Calculations on Ru7Al (space group Fm-3m, cubic) with OFR2 yield a cell volume V of 431.9 Å³, a number of formula units Z of 4 and a volume per atom of 13.50 Å³. With r2SCAN+D3(BJ)-ATM, we obtain for monoclinic indium monoselenide (remark: doubtful: it relaxed to a cell whose proportions differ from the given one's by over 8%) a cell volume V of 217.3 Å³, a number of formula units Z of 4 and a volume per atom of 27.17 Å³. Calculations on Mg3HfZr2N6 (space group C2/m, monoclinic) with PET-OMat-S (machine-learned potential) yield a cell volume V (24 atoms) of 276.7 Å³. With DFT (PBE), we obtain for PbGeSi6C6Sn2 (space group Pm, monoclinic) a cell volume V of 243.7 Å³, a number of atoms in the cell of 16 and a volume per atom of 15.23 Å³.